Calculated properties

According to r2SCAN+D3(BJ), HfTi4S4Se6 (space group P3m1) has an enthalpy of formation of -1.44 eV atom⁻¹. According to r2SCAN, AuNb4C2Se (space group No. 187) has a 4p-projected electron count per Se site in the occupied bands of 4.4 and an occupied Se 4p band center relative to the Fermi level of -5.37 eV. At the r2SCAN level, RuSc6As2 (space group No. 189) shows a Fermi-level density of states of 0.69 per eV per atom. According to MACE-MPA-0 (machine-learned potential), Mo3V4 (space group No. 166) has a lowest zone-centre optic mode frequency (negative when imaginary) of 168.4 cm^-1. According to PET-OMat-S (machine-learned potential), Ni2PtIrGe2 (space group No. 99) has a lowest zone-centre optic mode frequency (negative when imaginary) of 80.53 cm^-1. At the r2SCAN+rVV10 with HSE06 band edges level, a N dopant on a Te site in CdMgTe2 (space group No. 8) (2a position with (x, y, z) = (0.81, 0, 0.93)) (remark: further charges may be stable) shows a (-1/0) CTL above the VBM of 0.19 eV and a (-1/0) CTL below the CBM of 2.19 eV. According to HSE06+SOC, electrons in KBe2BO3F2 (space group No. 167) has a thermopower at 300 K for a doping level of 1e+18 cm⁻³ of -424 uV/K, a thermopower at 300 K for a doping level of 1e+19 cm⁻³ of -232 uV/K and a thermopower at 300 K for a doping level of 1e+20 cm⁻³ of -77 uV/K. At the r2SCAN level, ScHf7Zr2 (space group Cmmm) shows a V/N of 22.5 Å^3/atom. At the rVV10 level, SnZrHfS6 (space group No. 8) (-1% isotropic strain within the (001) plane) shows a lowest zone-centre optic mode frequency (negative when imaginary) of 47.71 cm^-1. According to PBEsol, Ba4Mg3Cd (space group P4/mmm) has an enthalpy of formation of -0.13 eV atom⁻¹. According to r2SCAN+SOC, Ga3Ni12V (space group No. 123) has a spin magnetization μ₀M of 0.13 T. According to r2SCAN, In2MgF4 (space group No. 15) has a static εr of 16.1. At the HSE06 level, a (0001)-oriented V2HfBaO8 surface (space group No. 164) (terminated by half a plane of Ba over O, from the bulk band edges) shows a VBM depth below vacuum of 6.58 eV. At the HSE06+BSE level, SrFrF3 (space group No. 221) shows a binding energy E_bind of the lowest momentum-direct exciton of 1.086 eV, a lowest bright exciton energy of 7.026 eV and a refractive index at 589 nm including excitonic effects of 1.578. According to r2SCAN, the (0001) surface of Ta2CSe2 (space group P-3m1) has an electron work function of 5.05 eV. At the HSE06+SOC level, AgZnInTe3 (space group Cm) shows a Seebeck coefficient S (undoped, DOS scattering, 600 K) of -729 uV/K and a Seebeck coefficient S (undoped, DOS scattering, 900 K) of -488 uV/K.